Calculated properties

formula, space group, functional, result
AlNi4Si3Zr2, P-4m2, DFT (r2SCAN), ρ × λ (worst axis) 18.5 ×10⁻¹⁶ Ω m²
La3Co, Cmcm, DFT (r2SCAN), ρ × λ (worst axis) 23.5 ×10⁻¹⁶ Ω m²; degree of spin polarization of the current -1 %
La3PtSe2, Immm, r2SCAN+rVV10, ρ × λ (worst axis) 29.5 ×10⁻¹⁶ Ω m²
AuBa4Pd3, Pmm2, DFT (r2SCAN), ρ × λ (worst axis) 34.3 ×10⁻¹⁶ Ω m²
Ag3Al5, Cm, DFT (r2SCAN), ρ × λ (worst axis) 15.2 ×10⁻¹⁶ Ω m²
BFe2LaSi, I4mm, DFT (r2SCAN), ρ × λ (worst axis) 35.6 ×10⁻¹⁶ Ω m²
Ge3La5Ni, P63/mcm, DFT (r2SCAN), ρ × λ (worst axis) 48.2 ×10⁻¹⁶ Ω m²
6H-BaFeO3, P63/mmc, r2SCAN+U, ρ × λ (worst axis) 364 ×10⁻¹⁶ Ω m²
Sc11Ni4Al9, Cmmm, DFT (r2SCAN), ρ × λ (worst axis) 56.7 ×10⁻¹⁶ Ω m²
Bi3InPd12, P4/mmm, DFT (r2SCAN), ρ × λ (worst axis) 35.5 ×10⁻¹⁶ Ω m²
Ir3Mg2Sn2, R-3m, DFT (r2SCAN), ρ × λ (worst axis) 32.2 ×10⁻¹⁶ Ω m²
Al2GeMn, Cmcm, DFT (r2SCAN), ρ × λ (worst axis) 67.4 ×10⁻¹⁶ Ω m²